2H-tungsten diselenide (space group P6₃/mmc), Si replacing Se (SiSe) by HSE => charge-state transition level (0/−) referenced to the VBM 0.67 eV, charge-state transition level (0/−) under the CBM 0.85 eV, charge-state transition level (−/2−) referenced to the VBM 1.43 eV, charge-state transition level (−/2−) under the CBM 0.09 eV
Y2Cu3Ga (space group Imm2) by r²SCAN => volume per atom 19 Å^3/atom
Co₂MnNiB₂ (space group Fmm2), sheared by +1.5% between the [001] and [100] axes by HSE => theoretical band gap E_g 0.0 eV
In₃ZrCl₇ (space group Cm) by r2SCAN+rVV10 => Zr–Cl nearest-neighbor distance 2.46 angstrom, In–Cl nearest-neighbor distance 2.74 angstrom
HfZrO4 (space group Pc), +1% biaxial strain in the (001) plane by GGA-PBEsol => volume per atom 11 Å^3/atom
Y₃IrCu₂Al₃ (space group P-62m) by r²SCAN => phonon contribution to the basal-plane electrical resistivity at 300 K 134.1 micro-ohm cm, c-axis electron-phonon resistivity at 300 K 59.85 micro-ohm cm, total EPC strength λ 1.014, electron MFP at 300 K 2.177 nm
RbAg2TeCl8 (space group P-1) by r2SCAN+rVV10 => m_e* at 12° from [1−1−1] 1.4 m0, m_e* at 20° from [01−1] 8.2 m0
Mo4CuAl3 (space group P3m1) by r²SCAN => volume per atom 15 Å^3/atom
Zr₅AgBi₃ (space group P6₃/mcm) by r²SCAN => CIE 1976 lightness 75, CIE 1976 a* coordinate 2, CIELAB b* 4, chroma (C*_ab) 5
Cu₃ZrSe₄ (space group P-43m) by r²SCAN => absorption cross section per unit volume of a small sphere in water from 400 to 700 nm 1.9 μm²/μm³, absorption cross section per unit volume of a small sphere in water from 700 to 1350 nm 8.2 μm²/μm³
C₁₂H₁₁Cl₂N₅O₂ (space group P-1) by r2SCAN+rVV10 => electron effective mass m* 13.00 m0
Ti₃Zn₂Ga (space group Cmmm) by r2SCAN+rVV10 => volume per atom 15 Å^3/atom
In₃Al₂NP₄ (space group Cm) by LDA => theoretical E_LUMO − E_HOMO 0.000 eV
Zr6MoRh (space group I4/mmm), (100) surface, 4.6 Å film by GGA-PBEsol => work function φ 3.9 eV
olivine-type lithium nickel phosphate by r²SCAN (remark: the highest polar mode's) => zone-centre transverse optical phonon frequency 1134 cm⁻¹
Y₃Bi₂P (space group P-3m1) by HSE => theoretical band gap with SOC 0.00 eV